Crystal	Symmetry	Case	Theory	Remark	Substitution energy E<sub>sub</sub> [eV]
CaY2ZrAs4	P2/m	Se substituting for As (next to 1 Ca, 3 Y and 2 Zr), 1 in 16	DFT (r2SCAN)	-	-1.09
Pb<sub>7</sub>Se<sub>4</sub>Te<sub>3</sub>	No. 8	I<sub>Se</sub> center (site 2 of 4), 1 in 12	DFT (r2SCAN)	doubtful: it includes the strain energy of another functional's geometry	0.68
Sn<sub>2</sub>In<sub>3</sub>AgS<sub>8</sub>	No. 160	Br<sub>S</sub> center (next to 1 Ag, 2 In and 1 Sn), 1 in 16	PET-OMAD-S (machine-learned potential)	-	-0.46
SnSc<sub>6</sub>MgN<sub>8</sub>	No. 111	Bi<sub>Sn</sub> center, 1 in 4	DFT (r2SCAN)	-	2.45